DFT results

1. W₁₃Ta₃ in Amm2, no. 38, under 2.5 GPa pressure: r2SCAN meta-GGA longest Ta–neighbour distance in the first coordination sphere 2.794 Å, change in cell volume -0.830 %